First-principles data

HgP$_{2}$ [Pna2$_{1}$, #33], C at the P position, 4a site (0.01, 0.73, 0.15), most favorable growth conditions for the defect by r2SCAN with HSE06 band edges -> formation energy (charge +1, Fermi level at VBM) 2.68 eV, formation energy (charge -1, Fermi level at VBM) 3.15 eV
(0001) Sc$_{2}$VC$_{2}$ surface [P$\bar{3}$m1, #164] by r2SCAN meta-GGA -> work function φ 4.39 eV